With r²SCAN+SOC, we obtain for LiGaV4O8 (space group I-4) a V orbital moment for magnetization along the c axis of -0.034 Bohr magnetons.